Computed values

1. intermetallic Mg3AuZn (Imma, no. 74): r²SCAN energy above hull (E_hull) 101 meV atom⁻¹, E_coh 2.28 eV atom⁻¹, Fermi-level density of states 0.36 per eV per atom, band-structure Sommerfeld coefficient γ_band 4.20 mJ/(mol K²), density 5.54 g/cc, formation enthalpy with spin-orbit coupling -0.286 eV atom⁻¹
2. V6CrGe (vanadium chromium germanide) (Pm-3, no. 200): r²SCAN energy above hull (E_hull) 19 meV atom⁻¹, E_coh 4.61 eV atom⁻¹, Fermi-level density of states 0.51 per eV per atom, band-structure Sommerfeld coefficient γ_band 9.52 mJ/(mol K²), density 6.78 g/cc
3. intermetallic HfTi2 (P-62m, no. 189): r²SCAN energy above hull (E_hull) 62 meV atom⁻¹, E_coh 5.20 eV atom⁻¹, Fermi-level density of states 0.77 per eV per atom, band-structure Sommerfeld coefficient γ_band 5.43 mJ/(mol K²), density 7.97 g/cc, formation enthalpy with spin-orbit coupling 0.041 eV atom⁻¹
4. CaCuFeLaO6 (Pc, no. 7): r²SCAN+U energy above hull (E_hull) 49 meV atom⁻¹, Fermi-level density of states 0.10 per eV per atom, band-structure Sommerfeld coefficient γ_band 2.4 mJ/(mol K²), density 5.86 g/cc
5. Ti2MoCo (P4/mmm): r²SCAN energy above hull (E_hull) 62 meV atom⁻¹, E_coh 5.13 eV atom⁻¹, Fermi-level density of states 0.68 per eV per atom, band-structure Sommerfeld coefficient γ_band 6.36 mJ/(mol K²), density 7.22 g/cc
6. intermetallic HfGa2Al8 (Immm, no. 71): r²SCAN energy above hull (E_hull) 67 meV atom⁻¹, E_coh 3.80 eV atom⁻¹, Fermi-level density of states 0.37 per eV per atom, band-structure Sommerfeld coefficient γ_band 9.7 mJ/(mol K²), density 4.62 g/cc, formation enthalpy with spin-orbit coupling -0.097 eV atom⁻¹
7. intermetallic GdRhIn (P-62m, no. 189): r²SCAN energy above hull (E_hull) 9 meV atom⁻¹, E_coh 4.75 eV atom⁻¹, Fermi-level density of states 0.61 per eV per atom, band-structure Sommerfeld coefficient γ_band 4.32 mJ/(mol K²), density 9.67 g/cc
8. intermetallic MnNi5Rh2 (Pbam, no. 55): r²SCAN energy above hull (E_hull) 49 meV atom⁻¹, E_coh 4.73 eV atom⁻¹, Fermi-level density of states 1.04 per eV per atom, band-structure Sommerfeld coefficient γ_band 19.52 mJ/(mol K²), density 9.70 g/cc